First-principles data

Ba2La2Cu2Fe2O11 (P4mm)
functional: r2SCAN+U
calculated energy gap Eg in the insulating spin channel: 1.46 eV

RbNp₂S₄ (P2/m)
functional: r2SCAN+rVV10
calculated energy gap Eg in the insulating spin channel: 3.04 eV

Cs₂RaZn₃F₁₂ (R-3m)
functional: r²SCAN
calculated energy gap Eg in the insulating spin channel: 6.69 eV

Rb₃Cu₂PdF₉ (P-3m1)
functional: r²SCAN
calculated energy gap Eg in the insulating spin channel: 1.83 eV

Sr₂CaRuO₆ (Fm-3m)
functional: r²SCAN
calculated energy gap Eg in the insulating spin channel: 1.10 eV

Rh₂AsO₆ (Pnnm)
functional: r²SCAN
calculated energy gap Eg in the insulating spin channel: 1.31 eV

Li₂U₂ZrS₆ (C2/m)
functional: r²SCAN
calculated energy gap Eg in the insulating spin channel: 2.58 eV

VFeNiAl (F-43m)
functional: r²SCAN
calculated energy gap Eg in the insulating spin channel: 0.71 eV

NiCrCl6 (P-31m)
functional: r2SCAN+U+rVV10
calculated energy gap Eg in the insulating spin channel: 2.63 eV

BaLa(BO₃)₂ (C2/c)
functional: r²SCAN
calculated energy gap Eg in the insulating spin channel: 5.60 eV

Ag₂TaF₈ (C2/m)
functional: r2SCAN+rVV10
calculated energy gap Eg in the insulating spin channel: 3.71 eV

LiCr₂S₄ (Fd-3m)
functional: r²SCAN
calculated energy gap Eg in the insulating spin channel: 1.66 eV